Simulation summary

r2SCAN+rVV10 gives glassy Si30.2B7.5O43.6N18.7 (remark: a learned potential made the glass) a longitudinal acoustic (LA) sound velocity vLA of 7.17 km s⁻¹ and a shear wave speed of 4.14 km s⁻¹.